{"formula": "Ti2Bi5S12", "sg": "C2/m", "xc": "r²SCAN", "mean first-shell distance ⟨R⟩ for the S site [Å]": 2.666}